DFT results

Formula  Method  Remark  Result
Cmcm Gd3NbO7(010) on P21/c TaON(100)  r2SCAN+rVV10 with HSE06 band edges  4f levels left out  valence-band offset (Gd3NbO7 minus TaON) 0.888 eV; conduction-band offset (Gd3NbO7 minus TaON) 2.07 eV
hexagonal WSe2(0001)/trigonal Hf2N2S(0001) junction  r2SCAN+rVV10 with HSE06 band edges  -  valence-band offset (WSe2 minus Hf2N2S) 1.02 eV; conduction-band offset (WSe2 minus Hf2N2S) 0.684 eV
orthorhombic Bi2O2S(110)/trigonal Ge2Sb2Te5(0001) junction  r2SCAN+rVV10 with HSE06 band edges  -  valence-band offset (Bi2O2S minus Ge2Sb2Te5) -0.48 eV
cubic SiC2N4(110)/cubic KBr(110) junction, coincidence cell 2  r2SCAN+rVV10 with HSE06 band edges  -  valence-band offset (SiC2N4 minus KBr) 0.901 eV; conduction-band offset (SiC2N4 minus KBr) 0.948 eV
tetragonal Ba2OTe(001)/orthorhombic Ag2BaSnSe4(001) junction  r2SCAN+rVV10 with HSE06 band edges  -  valence-band offset (Ba2OTe minus Ag2BaSnSe4) -0.71 eV; conduction-band offset (Ba2OTe minus Ag2BaSnSe4) 0.84 eV
hexagonal WS2(0001)/hexagonal SrIn2P2(0001) junction  r2SCAN+rVV10 with HSE06 band edges  -  valence-band offset (WS2 minus SrIn2P2) -0.35 eV; conduction-band offset (WS2 minus SrIn2P2) 0.15 eV
rhombohedral Ba3As2O8(01-12)/orthorhombic AgCuS(110) junction, coincidence cell 2  r2SCAN+rVV10 with HSE06 band edges  -  valence-band offset (Ba3As2O8 minus AgCuS) -3.20 eV; conduction-band offset (Ba3As2O8 minus AgCuS) 1.95 eV
cubic SiGe(110)/γ-Bi2MoO6(100) junction  r2SCAN+rVV10 with HSE06 band edges  -  valence-band offset (SiGe minus Bi2MoO6) 2.60 eV; conduction-band offset (SiGe minus Bi2MoO6) 0.56 eV